Simulation summary

compound & space group & case & method & remark & surface energy [J/m²] \\
\hline
Ga$_{2}$SnO$_{4}$(010) slab & Ama2, orthorhombic & - & r²SCAN & - & 0.76 \\
GeSb$_{2}$Se$_{2}$Te$_{2}$(10-11) slab & R-3m, rhombohedral & 3.5 Å film & GGA-PBEsol & - & 0.42 \\
Ta$_{4}$Ni$_{3}$Os$_{3}$Rh$_{2}$(012) slab & Pm, monoclinic & no spin & r²SCAN & - & 2.81 \\
TaRu$_{7}$(10-13) slab & P-6m2, hexagonal & - & r²SCAN & - & 2.93 \\
Cd$_{3}$Cr$_{8}$GeS$_{16}$(103) slab & P-4m2, tetragonal & - & r²SCAN & may be polar & 0.78 \\
K$_{2}$W$_{7}$S$_{16}$(100) slab & Pc, monoclinic & - & r2SCAN+rVV10 & - & 0.08 \\
ZrCuGe$_{2}$(112) slab & P4/nmm, tetragonal & - & r²SCAN & - & 1.54 \\
PbSnO$_{3}$(11-20) slab & R-3c, rhombohedral & 11.6 Å film & HSE & - & 1.08 \\